1. Bi1 Br1 Cs1 F3 in No. 12: r2SCAN Bi–F nearest-neighbor distance 2.09 angstrom, Cs–F nearest-neighbor distance 3.00 angstrom, Bi–Br nearest-neighbor distance 3.03 angstrom
2. Co5 Th1 in No. 191: r2SCAN Co–Co nearest-neighbor distance 2.46 angstrom, Th–Co nearest-neighbor distance 2.86 angstrom
3. Ce1 Li2 Sc1 Se4 in No. 10: r2SCAN Sc–Se nearest-neighbor distance 2.74 angstrom, Li–Se nearest-neighbor distance 2.77 angstrom, Ce–Se nearest-neighbor distance 2.93 angstrom
4. Ca1 Ga1 Pt1 in No. 189: r2SCAN Pt–Ga nearest-neighbor distance 2.68 angstrom, Ca–Pt nearest-neighbor distance 2.92 angstrom
5. Pd1 Y2 Zn16 in No. 160: r2SCAN Zn–Zn nearest-neighbor distance 2.53 angstrom, Pd–Zn nearest-neighbor distance 2.61 angstrom, Y–Zn nearest-neighbor distance 3.05 angstrom, Y–Pd nearest-neighbor distance 3.08 angstrom
6. Ba3 In2 in No. 139: r2SCAN Ba–In nearest-neighbor distance 3.64 angstrom
7. Er1 Na2 Pr1 Te4 in No. 10: r²SCAN+rVV10 Er–Te nearest-neighbor distance 3.07 angstrom, Na–Te nearest-neighbor distance 3.17 angstrom, Pr–Te nearest-neighbor distance 3.17 angstrom
8. cerium fluorosulfide in No. 129: r2SCAN Ce–F nearest-neighbor distance 2.56 angstrom, Ce–S nearest-neighbor distance 2.92 angstrom
9. MoFe5Pt6 in Immm: r2SCAN Fe–Pt nearest-neighbor distance 2.70 angstrom, Mo–Pt nearest-neighbor distance 2.71 angstrom
10. K1 Li1 S5 U2 in No. 140: r2SCAN Li–S nearest-neighbor distance 2.37 angstrom, U–S nearest-neighbor distance 2.69 angstrom, K–S nearest-neighbor distance 3.44 angstrom
11. La3 S8 Tl3 Zr1 in No. 166: r²SCAN+rVV10 Zr–S nearest-neighbor distance 2.61 angstrom, La–S nearest-neighbor distance 2.85 angstrom, Tl–S nearest-neighbor distance 3.21 angstrom
12. La3NpO6Cl3 in P63/m: r²SCAN+U Np–O nearest-neighbor distance 2.08 angstrom, La–O nearest-neighbor distance 2.45 angstrom, La–Cl nearest-neighbor distance 3.06 angstrom
13. As4 P1 Rh10 in No. 166: r2SCAN Rh–P nearest-neighbor distance 2.33 angstrom, Rh–As nearest-neighbor distance 2.45 angstrom
14. Au2 Mg8 Pd1 in No. 71: r2SCAN Mg–Au nearest-neighbor distance 2.79 angstrom, Mg–Pd nearest-neighbor distance 2.86 angstrom
15. Ca2MgAl in P4/mmm: r2SCAN Ca–Al nearest-neighbor distance 3.24 angstrom, Ca–Mg nearest-neighbor distance 3.41 angstrom
16. Cl2 F2 Mn1 Rb2 in No. 139: r²SCAN+U Mn–F nearest-neighbor distance 2.23 angstrom, Mn–Cl nearest-neighbor distance 2.50 angstrom, Rb–F nearest-neighbor distance 3.00 angstrom
17. Co1 Cr1 Cu1 O4 in No. 91: r²SCAN+U Co–O nearest-neighbor distance 1.91 angstrom, Cu–O nearest-neighbor distance 1.94 angstrom, Cr–O nearest-neighbor distance 1.97 angstrom
18. In1 N2 P1 Zr4 in No. 187: r2SCAN Zr–N nearest-neighbor distance 2.28 angstrom, Zr–P nearest-neighbor distance 2.63 angstrom, Zr–In nearest-neighbor distance 3.13 angstrom
19. Mg7 Zr2 in No. 162: r2SCAN Mg–Mg nearest-neighbor distance 3.17 angstrom, Mg–Zr nearest-neighbor distance 3.17 angstrom
20. Co6 Ni5 Pt1 in No. 71: r2SCAN Co–Co nearest-neighbor distance 2.42 angstrom, Co–Ni nearest-neighbor distance 2.43 angstrom, Ni–Ni nearest-neighbor distance 2.43 angstrom, Ni–Pt nearest-neighbor distance 2.52 angstrom
21. Pt3 Si1 in No. 12: r2SCAN Pt–Si nearest-neighbor distance 2.34 angstrom
22. Fe1 Sb1 Zr2 in No. 11: r2SCAN Fe–Sb nearest-neighbor distance 2.64 angstrom, Zr–Fe nearest-neighbor distance 2.68 angstrom
23. barium vanadate chloride apatite: r2SCAN V–O nearest-neighbor distance 1.70 angstrom, Ba–O nearest-neighbor distance 2.60 angstrom, Ba–Cl nearest-neighbor distance 3.30 angstrom
24. Cr1 H6 K3 O6 in No. 167: r²SCAN+U O–H nearest-neighbor distance 0.96 angstrom, Cr–O nearest-neighbor distance 2.02 angstrom, K–O nearest-neighbor distance 2.71 angstrom